DFT results

Bi1 F3 N2 (P2_1/m, no. 11), CB electrons
functional: HSE06+SOC
S at carrier concentration 1e+18 cm⁻³ and T = 900 K: -773 μV/K
S at carrier concentration 1e+19 cm⁻³ and T = 900 K: -575 μV/K
S at carrier concentration 1e+20 cm⁻³ and T = 900 K: -376 μV/K
S at carrier concentration 1e+21 cm⁻³ and T = 900 K: -175 μV/K

C16H11Cl4CsO6 (P-1, no. 2), p-type conduction
functional: r²SCAN+SOC
remark: The holes are so heavy that they may hop rather than move in bands, which the calculation assumes
S at carrier concentration 1e+18 cm⁻³ and T = 900 K: 760 μV/K
S at carrier concentration 1e+19 cm⁻³ and T = 900 K: 561 μV/K
S at carrier concentration 1e+20 cm⁻³ and T = 900 K: 362 μV/K
S at carrier concentration 1e+21 cm⁻³ and T = 900 K: 154 μV/K

ThOs4As12 (Im-3), holes
functional: r²SCAN+SOC
remark: The undoped crystal's own electrons and holes change the coefficient by 10 μV/K or more up to 10¹⁸ per cm³ at 600 K and up to 10¹⁹ at 900 K, and the second set's often at heavier doping and lower temperature too. Those values hang on the gap, and on giving electrons and holes the same relaxation time. r2SCAN usually makes a gap too narrow. HSE06 gives these bands a gap of 0.65 eV
S at carrier concentration 1e+18 cm⁻³ and T = 900 K: 213 μV/K
S at carrier concentration 1e+19 cm⁻³ and T = 900 K: 263 μV/K
S at carrier concentration 1e+20 cm⁻³ and T = 900 K: 165 μV/K
S at carrier concentration 1e+21 cm⁻³ and T = 900 K: 66 μV/K

As1 Mg2 N3 (Cmc2_1, no. 36), CB electrons
functional: HSE06+SOC
S at carrier concentration 1e+18 cm⁻³ and T = 900 K: -478 μV/K
S at carrier concentration 1e+19 cm⁻³ and T = 900 K: -284 μV/K
S at carrier concentration 1e+20 cm⁻³ and T = 900 K: -115 μV/K

Pd1 Sr1 (Cmcm, no. 63), p-type conduction
functional: r²SCAN+SOC
remark: The undoped crystal's own electrons and holes change the coefficient by 10 μV/K or more up to 10²¹ per cm³ at 300 K, up to 10²¹ at 600 K and up to 10²¹ at 900 K, and the second set's often at heavier doping and lower temperature too. Those values, of which some even have their sign reversed, hang on the overlap, and on giving electrons and holes the same relaxation time
S at carrier concentration 1e+18 cm⁻³ and T = 900 K: -19 μV/K
S at carrier concentration 1e+19 cm⁻³ and T = 900 K: -18 μV/K
S at carrier concentration 1e+20 cm⁻³ and T = 900 K: -13 μV/K
S at carrier concentration 1e+21 cm⁻³ and T = 900 K: 30 μV/K

K2SnCl6 (P21/c), electrons
functional: HSE06+SOC
S at carrier concentration 1e+18 cm⁻³ and T = 900 K: -584 μV/K
S at carrier concentration 1e+19 cm⁻³ and T = 900 K: -387 μV/K
S at carrier concentration 1e+20 cm⁻³ and T = 900 K: -199 μV/K
S at carrier concentration 1e+21 cm⁻³ and T = 900 K: -52 μV/K

BaAsS2 (P21/c), holes
functional: r²SCAN+SOC
S at carrier concentration 1e+18 cm⁻³ and T = 900 K: 728 μV/K
S at carrier concentration 1e+19 cm⁻³ and T = 900 K: 532 μV/K
S at carrier concentration 1e+20 cm⁻³ and T = 900 K: 333 μV/K
S at carrier concentration 1e+21 cm⁻³ and T = 900 K: 129 μV/K

hexagonal hafnium diboride, CB electrons
functional: r²SCAN+SOC
remark: The undoped crystal's own electrons and holes change the coefficient by 10 μV/K or more up to 10²¹ per cm³ at 300 K, up to 10²¹ at 600 K and up to 10²¹ at 900 K, and the second set's often at heavier doping and lower temperature too. Those values hang on the overlap, and on giving electrons and holes the same relaxation time. r2SCAN can close a real gap. HSE06 gives these bands no gap
S at carrier concentration 1e+18 cm⁻³ and T = 900 K: -32 μV/K
S at carrier concentration 1e+19 cm⁻³ and T = 900 K: -32 μV/K
S at carrier concentration 1e+20 cm⁻³ and T = 900 K: -32 μV/K
S at carrier concentration 1e+21 cm⁻³ and T = 900 K: -28 μV/K

monoclinic lanthanum orthotantalate (P2_1/c, no. 14), CB electrons
functional: HSE06+SOC
S at carrier concentration 1e+18 cm⁻³ and T = 900 K: -763 μV/K
S at carrier concentration 1e+19 cm⁻³ and T = 900 K: -564 μV/K
S at carrier concentration 1e+20 cm⁻³ and T = 900 K: -366 μV/K
S at carrier concentration 1e+21 cm⁻³ and T = 900 K: -170 μV/K

N1 Sb1 Sr4 Te1 (Cmcm, no. 63), CB electrons
functional: HSE06+SOC
S at carrier concentration 1e+18 cm⁻³ and T = 900 K: -506 μV/K
S at carrier concentration 1e+19 cm⁻³ and T = 900 K: -312 μV/K
S at carrier concentration 1e+20 cm⁻³ and T = 900 K: -136 μV/K

B1 Cu1 Hg2 Se4 (I-4, no. 82), p-type conduction
functional: r²SCAN+SOC
remark: The undoped crystal's own electrons and holes change the coefficient by 10 μV/K or more up to 10¹⁹ per cm³ at 300 K, up to 10²⁰ at 600 K and up to 10²⁰ at 900 K, and the second set's often at heavier doping and lower temperature too. Those values, of which some even have their sign reversed, hang on the gap, and on giving electrons and holes the same relaxation time. r2SCAN usually makes a gap too narrow
S at carrier concentration 1e+18 cm⁻³ and T = 900 K: -87 μV/K
S at carrier concentration 1e+19 cm⁻³ and T = 900 K: -49 μV/K
S at carrier concentration 1e+20 cm⁻³ and T = 900 K: 219 μV/K
S at carrier concentration 1e+21 cm⁻³ and T = 900 K: 170 μV/K

S3 Sn1 Sr2 (Immm, no. 71), p-type conduction
functional: HSE06+SOC
S at carrier concentration 1e+18 cm⁻³ and T = 900 K: 711 μV/K
S at carrier concentration 1e+19 cm⁻³ and T = 900 K: 513 μV/K
S at carrier concentration 1e+20 cm⁻³ and T = 900 K: 314 μV/K
S at carrier concentration 1e+21 cm⁻³ and T = 900 K: 108 μV/K

Ge2 K2 O7 Zr1 (C2/c, no. 15), p-type conduction
functional: HSE06+SOC
S at carrier concentration 1e+18 cm⁻³ and T = 900 K: 843 μV/K
S at carrier concentration 1e+19 cm⁻³ and T = 900 K: 645 μV/K
S at carrier concentration 1e+20 cm⁻³ and T = 900 K: 446 μV/K
S at carrier concentration 1e+21 cm⁻³ and T = 900 K: 251 μV/K

holmium scandium oxide (Pnma, no. 62), p-type conduction
functional: r²SCAN+SOC
S at carrier concentration 1e+18 cm⁻³ and T = 900 K: 788 μV/K
S at carrier concentration 1e+19 cm⁻³ and T = 900 K: 590 μV/K
S at carrier concentration 1e+20 cm⁻³ and T = 900 K: 394 μV/K
S at carrier concentration 1e+21 cm⁻³ and T = 900 K: 210 μV/K

Zn2P2Se6 (R-3), holes
functional: r²SCAN+SOC
S at carrier concentration 1e+18 cm⁻³ and T = 900 K: 706 μV/K
S at carrier concentration 1e+19 cm⁻³ and T = 900 K: 508 μV/K
S at carrier concentration 1e+20 cm⁻³ and T = 900 K: 310 μV/K
S at carrier concentration 1e+21 cm⁻³ and T = 900 K: 124 μV/K

calcium boride (Pm-3m, no. 221), CB electrons
functional: r²SCAN+SOC
remark: The undoped crystal's own electrons and holes change the coefficient by 10 μV/K or more up to 10²⁰ per cm³ at 300 K, up to 10²⁰ at 600 K and up to 10²⁰ at 900 K, and the second set's often at heavier doping and lower temperature too. Those values, of which some even have their sign reversed, hang on the overlap, and on giving electrons and holes the same relaxation time. r2SCAN can close a real gap. HSE06 gives these bands a gap of 0.37 eV
S at carrier concentration 1e+18 cm⁻³ and T = 900 K: 16 μV/K
S at carrier concentration 1e+19 cm⁻³ and T = 900 K: 9 μV/K
S at carrier concentration 1e+20 cm⁻³ and T = 900 K: -49 μV/K
S at carrier concentration 1e+21 cm⁻³ and T = 900 K: -57 μV/K

osmium digermanide (C2/m, no. 12), p-type conduction
functional: HSE06+SOC
S at carrier concentration 1e+18 cm⁻³ and T = 900 K: 77 μV/K
S at carrier concentration 1e+19 cm⁻³ and T = 900 K: 98 μV/K
S at carrier concentration 1e+20 cm⁻³ and T = 900 K: 204 μV/K
S at carrier concentration 1e+21 cm⁻³ and T = 900 K: 109 μV/K

Ca1 Nb2 O4 (Pbcm, no. 57), p-type conduction
functional: r²SCAN+SOC
S at carrier concentration 1e+18 cm⁻³ and T = 900 K: 598 μV/K
S at carrier concentration 1e+19 cm⁻³ and T = 900 K: 401 μV/K
S at carrier concentration 1e+20 cm⁻³ and T = 900 K: 212 μV/K
S at carrier concentration 1e+21 cm⁻³ and T = 900 K: 80 μV/K

Cu2Al2TeS3 (C2), electrons
functional: HSE06+SOC
S at carrier concentration 1e+18 cm⁻³ and T = 900 K: -491 μV/K
S at carrier concentration 1e+19 cm⁻³ and T = 900 K: -298 μV/K
S at carrier concentration 1e+20 cm⁻³ and T = 900 K: -143 μV/K

digold sulfide (Pn-3m, no. 224), p-type conduction
functional: r²SCAN+SOC
S at carrier concentration 1e+18 cm⁻³ and T = 900 K: 644 μV/K
S at carrier concentration 1e+19 cm⁻³ and T = 900 K: 447 μV/K
S at carrier concentration 1e+20 cm⁻³ and T = 900 K: 264 μV/K
S at carrier concentration 1e+21 cm⁻³ and T = 900 K: 136 μV/K

Ba4 C2 Cu1 Na1 O10 (I-42m, no. 121), p-type conduction
functional: HSE06+SOC
S at carrier concentration 1e+18 cm⁻³ and T = 900 K: 732 μV/K
S at carrier concentration 1e+19 cm⁻³ and T = 900 K: 534 μV/K
S at carrier concentration 1e+20 cm⁻³ and T = 900 K: 336 μV/K
S at carrier concentration 1e+21 cm⁻³ and T = 900 K: 150 μV/K

CsIO3 (R3m), electrons
functional: HSE06+SOC
S at carrier concentration 1e+18 cm⁻³ and T = 900 K: -590 μV/K
S at carrier concentration 1e+19 cm⁻³ and T = 900 K: -393 μV/K
S at carrier concentration 1e+20 cm⁻³ and T = 900 K: -207 μV/K
S at carrier concentration 1e+21 cm⁻³ and T = 900 K: -92 μV/K

β-germanium(IV) selenide (P2_1/c, no. 14), p-type conduction
functional: HSE06
S at carrier concentration 1e+18 cm⁻³ and T = 900 K: 702 μV/K
S at carrier concentration 1e+19 cm⁻³ and T = 900 K: 504 μV/K
S at carrier concentration 1e+20 cm⁻³ and T = 900 K: 306 μV/K
S at carrier concentration 1e+21 cm⁻³ and T = 900 K: 114 μV/K

PbC10N2H8Br2 (C2/m, no. 12), p-type conduction
functional: HSE06+SOC
S at carrier concentration 1e+18 cm⁻³ and T = 900 K: 753 μV/K
S at carrier concentration 1e+19 cm⁻³ and T = 900 K: 555 μV/K
S at carrier concentration 1e+20 cm⁻³ and T = 900 K: 356 μV/K
S at carrier concentration 1e+21 cm⁻³ and T = 900 K: 150 μV/K